Q: What does r2SCAN+rVV10 give for VWSb (I4/mmm)?
A: The minimum V–W interatomic distance is 2.64 Å and the minimum V–Sb interatomic distance is 2.81 Å.

Task: estimate the r2SCAN+rVV10 result for Fm-3m NaF(100) on F-43m LiZnN(100).
Answer: work of separation 0.592 J/m^2, closest atomic contact across the interface 1.91 Å and dipole-induced potential shift at the interface -1.66 eV

Task: estimate the r²SCAN result for CaCoB4 (Pbam).
Answer: PDOS(EF) of calcium 3d orbitals per eV per atom of Ca 0.048, PDOS(EF) of cobalt 3d orbitals per eV per atom of Co 0.42 and PDOS(EF) of boron 2p orbitals per eV per atom of B 0.073

Task: estimate the HSE06 result for KBaTaS4 (P21/m).
Answer: computed Eg^dir 3.47 eV, computed band gap with SOC 3.47 eV and computed smallest direct gap including spin–orbit coupling (SOC) 3.47 eV